DFT results

Po2RbTi in No. 15; r2SCAN+rVV10; formation enthalpy -0.78 eV atom⁻¹
scandium oxyorthosilicate in No. 141; r2SCAN; formation enthalpy -3.54 eV atom⁻¹
Pt4Sb4Sr3 in No. 71; r2SCAN+rVV10; formation enthalpy -0.89 eV atom⁻¹
NbRb3SeTe3 in No. 160; PET-OMat-S (machine-learned potential); formation enthalpy -0.88 eV atom⁻¹
Ba2MgSb2 in Cmc21; r2SCAN; formation enthalpy -1.17 eV atom⁻¹
EuMn2Bi2 in P-3m1; HSE06 (remark: not the ground state); formation enthalpy -0.50 eV atom⁻¹
AsIn5N2P2 in No. 44; r2SCAN; formation enthalpy -0.14 eV atom⁻¹
Am2O6TaY in No. 14; r2SCAN; formation enthalpy -3.31 eV atom⁻¹